BaYMn2O5 [No. 123] by r2SCAN+U -> hull distance 0.0 meV/atom, D(EF) 0.08 per eV per atom, bare Sommerfeld coefficient 1.80 mJ/(mol K²), density ρ 5.88 g/cm³